Computed values

compound	space group	theory	result	measured
Ca(HF2)2 (calcium hydrogen difluoride)	Fddd, No. 70	DFT (r2SCAN)	vibrational entropy at 50 K 9.8 J/(mol K); vibrational entropy at 100 K 37.8 J/(mol K); vibrational entropy at 200 K 91.7 J/(mol K); vibrational entropy at 298 K 133.0 J/(mol K); vibrational entropy at 600 K 221.9 J/(mol K); vibrational entropy at 1000 K 300.3 J/(mol K)	-
rhombohedral barium titanate (BaTiO3)	-	PET-OMAD-S (machine-learned potential)	lowest optical phonon frequency at Γ (imaginary shown as negative) 163.9 cm^-1; αV/3 (300 K) 8.074 ×10⁻⁶ K⁻¹; linear thermal expansivity normal to the c-axis at room temperature 9.664 ×10⁻⁶ K⁻¹; αc at room temperature 4.896 ×10⁻⁶ K⁻¹; average Grüneisen parameter at room temperature 1.044; heat capacity Cp at room temperature 102.50 J/(mol K)	BaTiO3 (P4mm): linear thermal expansion coefficient = 6.4 10⁻⁶/K (along c), heat capacity = 97.69 J/(mol K) (298 K); BaTiO3 (phase not stated): linear thermal expansion coefficient = 10 10⁻⁶/K (273 to 1273 K, mean linear); BaTiO3 (tetragonal perovskite, P4mm): Grüneisen parameter = 1 (293 K); BaTiO3 (tetragonal, P4mm): linear thermal expansion coefficient = 15.7 10⁻⁶/K (single crystal, in the basal plane, 293 K)